Calculated properties

r2SCAN+U shifted to the HSE06 gap gives rhombohedral O6 Sc1 Ti1 V2 (R3, no. 146) a theoretical offset of the absorption onset above the band gap of 0.03 eV, a photon energy hν at the 10 per micron onset of direct absorption of 1.47 eV, an optical absorption coefficient for vertical transitions at a wavelength of 589 nm of 5.4 per μm and a theoretical maximum power conversion efficiency of a 0.5 μm thick solar cell from direct absorption of 31.2 %.

r²SCAN predicts that orthorhombic Ir1 P1 W1 (Pnma, no. 62) has an abs. cross section per particle volume (small sphere in water, 400–700 nm) of 8.4 μm²/μm³ and an abs. cross section per particle volume (small sphere in water, 700–1350 nm) of 2.1 μm²/μm³.

r²SCAN gives γ''-NbNi3 (under biaxial strain of +1.5% in the (001) plane) an out-of-plane strain ε_⊥ for the (001) orientation of -1.615 %.

GGA-PBEsol predicts that tetragonal Ba1 Ir1 Pt1 Si2 (I-4m2, no. 119) has a bulk elastic modulus of 78 GPa.

r2SCAN+rVV10 gives TlScMo2O8 (P-3m1) a bulk elastic modulus of 44 GPa.

r²SCAN predicts that Ge0.3As0.07Te0.28S0.35 glass (remark: a learned potential made the glass) has an ε_s of 12.716.

r2SCAN shifted to the HSE06 gap predicts that triclinic Cu5 O12 P2 (P-1, no. 2) has a static refractive index n(0) of 2.69, an electronic contribution to the dielectric constant of 7.23, a refractive index n (λ = 589 nm) of 3.80, a long-wavelength Δn of 0.648, a birefringence value (Δn) at λ = 589 nm of 1.501 and a photon energy hν at the 1 per micron onset of direct absorption of 1.74 eV.

SevenNet-0 (machine-learned potential) gives Cd2Sn2S3Te (Cm) (remark: without LO-TO splitting) an ω_max(Γ) of 237 1/cm.

r²SCAN gives Ta3FeNi (Cmme) an a of 4.440 Å, a unit cell dimension b of 15.40 Å, a lattice constant c of 8.935 Å, a theoretical density of 14.29 g/cm³ and a mean nearest-neighbour distance of 2.622 Å.

r2SCAN+rVV10 predicts that monoclinic Ag2 Ge1 Hg1 S1 Te3 (Cm, no. 8) has a F_vib(50 K) of 20 meV/atom, a F_vib(100 K) of 11 meV/atom, a F_vib(200 K) of -21 meV/atom, a F_vib(298 K) of -64 meV/atom, a F_vib(600 K) of -240 meV/atom and a F_vib(1000 K) of -533 meV/atom.

r2SCAN+rVV10 gives the Y3TaO7(110)/La2SiO5(10-1) interface a separation work of 1.39 J m-2, a minimum interfacial distance of 2.26 Å and a potential step due to the interface dipole of 0.26 eV.

r²SCAN gives tetragonal C4 Cu2 K1 Rb1 (P4/mmm, no. 123) a volume per atom of 23.7 Å3/atom.

r2SCAN+U predicts that orthorhombic Ce1 Cr2 Eu1 O6 (Imm2, no. 44) has a volume per atom of 11.4 Å3/atom.

r²SCAN predicts that Lu2ReB6 (Pbam) has a Fermi-level density of states of 0.19 per eV per atom.

r²SCAN predicts that the monoclinic F5 Rh1 Zn1 (110) surface (C2/c, no. 15) (Zn-terminated, with F beneath) has an offset of occupied surface levels above the VB edge of 0.46 eV and an average surface stress (f_xx + f_yy)/2 (positive in tension) of -0.6 N/m.

r2SCAN+rVV10 predicts that monoclinic C8H18N8O4S2 (P2_1/c, no. 14) has a N 2p orbital occupancy per atom of 3.8, a mean energy of the filled nitrogen 2p states measured from the valence band edge of -5.57 eV, a S 3p orbital occupancy per atom of 4.4 and a mean energy of the filled sulfur 3p states measured from the valence band edge of -1.20 eV.